Simulation summary

When orthorhombic KScHf2O6 (Amm2) is calculated with r2SCAN, the unit cell volume is 272.5 Å³ and the number of formula units Z is 2.
We ran PET-OMat-S (machine-learned potential) on monoclinic SrHg2Sn2 (P2_1/m) and found that its volume of the conventional unit cell is 296.5 Å³ and its number of formula units Z is 2.
When monoclinic W3SiN6 (Cm) is calculated with r2SCAN, the unit-cell volume (Z = 12) is 1258 Å³.
We ran r2SCAN on hexagonal Zr2Re3Os (P6_3/mmc) and found that its cell volume (Z = 2) is 206.2 Å³ and its volume per atom is 17.18 Å³.
We ran optB86b-vdW on A15 Mo3Si and found that its volume of the unit cell (Z = 2) is 116.8 Å³ and its volume per atom is 14.60 Å³.
We ran PBE on WNb (Cmmm) and found that its cell volume (4 atoms) is 67.64 Å³.
When tetragonal YAuOSe (P4/nmm) is calculated with MS-PBEl, the unit-cell volume (Z = 2) is 146.1 Å³.
We ran PBEsol on hexagonal Sc4C2SbTe (P-6m2) and found that its unit-cell volume is 140.3 Å³ and its number of formula units Z is 1.
When tetragonal ZrV2O6 (I4/mmm) is calculated with r2SCAN+U, the unit-cell volume is 233.6 Å³, the number of atoms in the cell is 18 and the volume per atom is 12.98 Å³.
When hexagonal HfNiC (P-62m) is calculated with MS1, the volume of the unit cell is 98.92 Å³ and the number of atoms in the cell is 9.
We ran PBEsol on Zn2VSe4 (I-4) and found that its unit cell volume (14 atoms) is 324.5 Å³ and its volume per atom is 23.18 Å³.
When TaNb2MoAs4 (Pmm2) is calculated with PET-OMAD-S (machine-learned potential), the cell volume (8 atoms) is 134.0 Å³.